Simulation summary

[r2SCAN meta-GGA] Bi1 Te3 Zr4 [Pmmn, no. 59]: ħω_p (r²SCAN) = 2.35 eV, 300 K resistivity of 8-nm-wide square nanowires calculated with the r²SCAN functional = 72.2 μΩ-cm, r2SCAN electron-phonon resistivity at 77 K in the Ziman approximation = 10.62 μΩ-cm, r2SCAN Drude scattering time τ at 300 K = 14.5 fs, phonon-limited (1/ρ)(dρ/dT) at T = 300 K from r2SCAN = 0.356 % per K, resistivity anisotropy ρ_max/ρ_min (r2SCAN) = 3.26